Simulation summary

At the MPB, on r2SCAN with the gap of HSE06 level, Lu2Mg3Ti2GeO12 (#142) shows a lower wavelength bound of a waveguide's anomalous-dispersion regime of 588 nm.